DFT results

Q: What does r2SCAN give for GaPtBa2O6 [R-3m]?
A: The volume per atom is 13.6 Å³ per atom.

Task: estimate the PBEsol result for Al5In2Sb6As [R3m] (-1.5% biaxial strain parallel to (0001)).
Answer: volume per atom 29.2 Å³ per atom

Task: estimate the r2SCAN result for Ta2Mn3Ge [P63/mmc].
Answer: volume per atom 13.9 Å³ per atom

Task: estimate the WC result for orthorhombic CuSrO2 (under uniaxial strain of -2.4% in the [001] direction).
Answer: volume per atom 14.0 Å³ per atom

Q: What does r2SCAN+rVV10 give for Sn3S4 [C2/m]?
A: The volume per atom is 24.2 Å³ per atom.

Task: estimate the PBEsol result for W2ScNaO8 [P-3m1].
Answer: volume per atom 15.7 Å³ per atom

Q: What does r2SCAN+rVV10 give for WY6Te2 [P-62m]?
A: The volume per atom is 27.7 Å³ per atom.

Task: estimate the r2SCAN+rVV10 result for VCe2K2S6 [C2/m].
Answer: volume per atom 26.5 Å³ per atom

Task: estimate the r2SCAN result for GaZn2Nb [P42/mmc].
Answer: volume per atom 15.0 Å³ per atom

Task: estimate the r2SCAN result for Ba3CaRuO6 [R-3c].
Answer: volume per atom 16.2 Å³ per atom

Q: What does PBEsol give for Al3PAs2 [P3m1]?
A: The volume per atom is 22.1 Å³ per atom.

Task: estimate the r2SCAN result for Ag2SrBaP2 [P-3m1] (-2.4% biaxial strain parallel to (0001)).
Answer: volume per atom 23.9 Å³ per atom

Task: estimate the HSE06 result for InAuS2 [R-3m].
Answer: volume per atom 23.9 Å³ per atom

Q: What does r2SCAN give for La2SbH3 [C2/m]?
A: The volume per atom is 18.9 Å³ per atom.

Task: estimate the r2SCAN result for AgSr2Si [P21/m].
Answer: volume per atom 30.2 Å³ per atom

Task: estimate the r2SCAN result for Pt9VZr2 [P4/mmm].
Answer: volume per atom 15.8 Å³ per atom

Task: estimate the r2SCAN+rVV10 result for ZnRbP [P-6m2].
Answer: volume per atom 25.6 Å³ per atom

Task: estimate the BEEF-vdW result for Cu2AgPS4 [Pmn21] (under uniaxial strain of +1.6% in the [010] direction).
Answer: volume per atom 19.5 Å³ per atom

Q: What does PBEsol give for ordered CGe0.5Si2.5 [P3m1]?
A: The volume per atom is 14.5 Å³ per atom.

Q: What does r2SCAN give for Hf2Au3 [P4/nmm]?
A: The volume per atom is 18.7 Å³ per atom.

Q: What does SevenNet-0 (machine-learned potential) give for ZnK2Cs2P2 [R-3m]?
A: The volume per atom is 41.5 Å³ per atom.

Q: What does PBEsol+D3(BJ) give for PbGa4 [I4/m]?
A: The volume per atom is 19.4 Å³ per atom.

Q: What does MACE-MPA-0 (machine-learned potential) give for Al3Ni4MgCa2 [P-4m2]?
A: The volume per atom is 17.6 Å³ per atom.

Task: estimate the r2SCAN result for La8AgZn2 [C2/m].
Answer: volume per atom 31.5 Å³ per atom